{"formula": "K3Co2O5", "sg": "P1", "xc": "r²SCAN+U", "unit cell volume (Z = 2) [Å³]": 337.8}
{"formula": "HfW2S6", "sg": "P-31m", "xc": "optPBE-vdW", "unit cell volume [Å³]": 179.6, "number of formula units Z": 1}
{"formula": "Al3P2As", "sg": "Imm2", "xc": "PET-OMAD-S (machine-learned potential)", "unit cell volume [Å³]": 254.7, "number of atoms in the cell": 12}
{"formula": "Rb3Rh2H9", "sg": "P63/mmc", "xc": "r2SCAN", "unit cell volume [Å³]": 455.8, "number of atoms in the cell": 28}